DFT results

In experiments on CdSe (phase not stated), the electronic permittivity is 6.2 (optical frequency). Calculations on CdSe [P63mc, no. 186] with r²SCAN+rVV10 and r²SCAN yield an average electronic contribution to the dielectric constant of 6.44. Calculations on Ir2SrP2 [P3221, no. 154] with DFT-r2SCAN yield an average electronic contribution to the dielectric constant of 32.72.